DFT results

r²SCAN predicts that the TbVO4 (100) surface (I4_1/amd) has an adsorption energy of H2O on a metal or metalloid ion of -0.89 eV, an adsorption energy of NH3 on a metal or metalloid ion of -0.99 eV and an adsorption energy of H2O on a metal or metalloid ion less that of NH3 of 0.10 eV.
r²SCAN+U gives the K4CoMo3O12 (001) surface (P-1) an adsorption energy of H2O on a metal or metalloid ion of -0.66 eV, an adsorption energy of NH3 on a metal or metalloid ion of -0.42 eV and an adsorption energy of H2O on a metal or metalloid ion less that of NH3 of -0.24 eV.
r²SCAN+U predicts that the Ti11SiO24 (11-2) surface (C2) (on: cation) has an adsorption energy of H2O on a metal or metalloid ion of -1.08 eV, an adsorption energy of NH3 on a metal or metalloid ion of -1.30 eV and an adsorption energy of H2O on a metal or metalloid ion less that of NH3 of 0.22 eV.